DFT results

crystal	space group	theory	remark	optical absorption edge at 1 μm⁻¹ (direct transitions only) [eV]	calculated offset of the absorption onset above the band gap [eV]	optical absorption edge at 10 μm⁻¹ (direct transitions only) [eV]	direct absorption coefficient at 589 nm [per μm]	maximum theoretical PV efficiency for a 0.5-micrometer-thick absorber (direct absorption only) [%]
Np₂Li₆O₇	P-1	r²SCAN shifted to the HSE06 gap	-	3.49	0.07	3.51	0.00	1.3
AgCNH₂S₂	I-42d	r²SCAN shifted to the HSE06 gap	-	3.13	0.17	3.59	0.00	3.2
NpCsF₅	C2/c	r²SCAN shifted to the HSE06 gap	-	5.58	1.47	7.94	0.00	0.0
ZnMg₂Se₂S	Cmc2₁	r²SCAN shifted to the HSE06 gap	-	3.60	0.06	4.71	0.00	0.9
ZnRb₃H₅	I4/mcm	r²SCAN shifted to the HSE06 gap	-	4.40	0.08	5.40	0.00	0.0
YIn2GaBr6	R3	r²SCAN+rVV10 shifted to the HSE06 gap	-	3.79	0.23	4.00	0.00	0.4
Li3MnTeO6	C2	r²SCAN+U shifted to the HSE06 gap	-	3.60	0.02	4.65	0.00	0.7
barium platinate	P6₃cm	r²SCAN shifted to the HSE06 gap	-	4.04	0.34	4.52	0.00	0.1
BiTb₃Na₄S₈	R-3m	r²SCAN shifted to the HSE06 gap	4f levels left out	3.57	0.45	3.93	0.00	0.8
PuCa₂NaBr₈	P2/m	r²SCAN+rVV10 shifted to the HSE06 gap	-	4.74	1.36	5.86	0.00	0.1
SiI2Br	C2/m	r²SCAN+rVV10 shifted to the HSE06 gap	-	4.14	0.16	4.33	0.00	0.0
PmHICl	R3m	r²SCAN+rVV10 shifted to the HSE06 gap	4f levels left out	4.43	0.10	4.49	0.00	0.0
C7H14MnO12	P-1	r²SCAN+U+rVV10 shifted to the HSE06 gap	-	3.10	0.01	4.60	0.00	2.6
C8H8Br2	P21/c	r²SCAN+rVV10 shifted to the HSE06 gap	-	4.07	0.14	4.13	0.00	0.0
C16H12O	P-1	r²SCAN+rVV10 shifted to the HSE06 gap	-	3.97	0.12	4.11	0.00	0.0
TiCs₃Cl₇	P4/mbm	r²SCAN+rVV10 shifted to the HSE06 gap	-	3.13	0.06	3.84	0.00	2.7